Calculated properties

DFT-PBE predicts that Sr_Cs in CsMnI3 (P63/mmc) (1 in 6) has an average distance from the impurity site to the 12 nearest atoms of 4.083 Å and a ΔV/V (per-atom volumes) of 0.213 %.